Simulation summary

* amorphous aluminum magnesium silicon oxide (Al0.68Mg0.23Si0.09O1.43): r²SCAN+rVV10 (remark: a learned potential made the glass; this method failed its lab check; its conductivities tend to be low) Allen-Feldman thermal conductivity at 300 K 1.45 W/(m K), thermal diffusivity at 300 K 0.589 mm²/s
* KHf4N5 (R-3m), spin-orbit: if heavy: the bands' velocities (r²SCAN, with PBEsol's spin-orbit correction) plasma energy in r2SCAN, with any correction for spin-orbit coupling 3.27 eV
* LaSi3N5 (P2_12_12_1): DFT (r2SCAN) isochoric specific heat at 298 K 0.461 J/(g K)
* Mg2Ir5GeB2 (P4/mbm), neutral germanium-site vacancy (V_Ge), Ge-rich: DFT (r2SCAN) formation energy 1.43 eV
* Ba8HfTi7O24 (I4mm), (100) surface, ending in HfTi7O16 over Ba8O8, from the bulk band edges: DFT (r2SCAN) surface ionization energy 6.65 eV
* WSi2(001)/NbO(100) stack: r²SCAN+rVV10 work of separation 4.02 J/m², shortest distance across 2.43 Å, contact potential 1.59 eV
* HfBr4 (hafnium(IV) bromide) (P2/c): r²SCAN+rVV10 electrons per atom (filled shells, Hf 5d) 2.5, electrons per atom (filled shells, Br 4p) 5.3, band centre from the valence band top (filled shells, Br 4p) -1.66 eV
* Bi2OSe2 (P4/nmm), carriers: holes: a model fitted to full electron-phonon transport (PBEsol, on bands fitted to HSE06's, with spin-orbit coupling) best power factor with holes, as a mean over directions, by a model fitted to full matrix elements 33 μW/(cm K²)
* a-Si2N2O, silicon-site boron (B_Si), mean over sites: DFT (r2SCAN) (remark: the same calculation in HSE06 failed its lab check in oxides; a learned potential made the glass) transition level above valence band (0/-1) 0.54 eV
* Sc8PtGa2 (C2/m): DFT (r2SCAN) interband ε2 (0.5 eV) 56, interband ε2 (0.75 eV) 42, interband ε2 (1 eV) 37, interband ε2 (1.25 eV) 30, interband ε2 (1.5 eV) 27, interband ε2 (2 eV) 16
* NiCuCd2Zn2 (C2/m): r²SCAN+rVV10 bulk modulus 119 GPa
* MgScRhPt (P42/mmc): SG4 (remark: doubtful) energy relative to the F-43m order -16.62 meV/atom